Calculated properties

orthorhombic cupric sulfide (space group Amm2, orthorhombic) by PBEsol => unit cell volume 194.8 Å³, number of atoms in the cell 12
W2MoGe6 (space group C222) by LDA => volume of the conventional unit cell (18 atoms) 262.6 Å³
orthorhombic Ni₆GaGe₂Sb (space group Pmc2₁, orthorhombic) by r2SCAN => unit cell volume (Z = 2) 263.4 Å³, volume per atom 13.17 Å³
orthorhombic BaAl (space group Cmcm, orthorhombic) by MS1 (remark: doubtful: it relaxed to a cell whose proportions differ from the given one's by over 8%) => unit cell volume (Z = 4) 309.7 Å³, volume per atom 38.72 Å³
monoclinic arsenic(V) chloride (space group P2₁/c, monoclinic) by optB88-vdW => cell volume 676.7 Å³, number of formula units Z 4, volume per atom 28.19 Å³
rhombohedral NbVC₂ (space group R3̄m, rhombohedral) by r2SCAN => conventional cell volume (hexagonal axes) 121.4 Å³, number of atoms in the cell 12
monoclinic RuRh₄Ga₅ (space group C2/m, monoclinic) by PBE => cell volume 278.4 Å³, number of atoms in the cell 20
HfNiCuIn (space group F-43m) by r²SCAN+rVV10 => unit cell volume 245.5 Å³, number of atoms in the cell 16
TaNbS4 (space group I41md) by PBEsol => unit cell volume 473.5 Å³, number of formula units Z 4
rhombohedral Sn₂AsI (space group R3̄m, rhombohedral) by PBEsol => volume of the unit cell (hexagonal axes) 355.3 Å³, number of atoms in the cell 12
rhombohedral Mg₃SnSeTe₃ (space group R3m, rhombohedral) by PBEsol => unit cell volume (hexagonal axes) 621.5 Å³, number of atoms in the cell 24
tetragonal PbAl₂Te₄ (space group I4̄2m, tetragonal) by HSE06+D3 => unit cell volume (Z = 2) 490.3 Å³
monoclinic Sr₂GeS₄ (space group P2₁/m, monoclinic) by PBEsol => unit cell volume 340.7 Å³, number of atoms in the cell 14
monoclinic Zr₃AsTe₃ (space group P2₁/m, monoclinic) by r2SCAN => volume of the unit cell (14 atoms) 369.6 Å³, volume per atom 26.40 Å³
Pt6Zn2N (space group Fm-3m) by r2SCAN => unit cell volume 518.8 Å³, number of atoms in the cell 36, volume per atom 14.41 Å³
trigonal TiSn₃S₆Te₂ (space group P3m1, trigonal) by r²SCAN+D3(BJ) => unit-cell volume 290.8 Å³, number of formula units Z 1
tetragonal Sc₅Bi₄S (space group I4/mmm, tetragonal) by HSE06 => unit cell volume 502.9 Å³, number of atoms in the cell 20, volume per atom 25.14 Å³
monoclinic RbHfOF₃ (space group P2₁/m, monoclinic) by r2SCAN => cell volume 158.4 Å³, number of formula units Z 2
triclinic Na₁₀In₂Se₃S₅ (space group P1, triclinic) by vdW-DF-cx => unit cell volume (20 atoms) 496.1 Å³
rhombohedral Zr₂CN (space group R3̄m, rhombohedral) by r2SCAN => unit-cell volume (hexagonal axes, 12 atoms) 151.0 Å³, volume per atom 12.58 Å³
monoclinic In₄C (space group P2/c, monoclinic) by r2SCAN => volume of the conventional unit cell (40 atoms) 947.6 Å³
InGa2As3 (space group P3m1) by GFN1-xTB (tight binding) => unit-cell volume 147.3 Å³, number of formula units Z 1
wilkmanite (trinickel tetraselenide) by r²SCAN+rVV10 => unit cell volume 233.5 Å³, number of atoms in the cell 14
tetragonal TiTa₂ (space group I4/mmm, tetragonal) by vdW-DF-C09 => cell volume V (Z = 2) 103.8 Å³